{"compound": "Na3AsBr6", "space_group": "P21/c", "method": "r2SCAN+rVV10", "atomic volume [A^3/atom]": 27.2}
{"compound": "zinc-blende GaAs", "space_group": "F-43m", "system": "-1% biaxial strain in the (110) plane", "method": "GFN1-xTB (tight binding)", "elastic strain energy [meV atom⁻¹]": 1.560, "mean in-plane stress σ_∥ (positive = tensile) [GPa]": -1.066}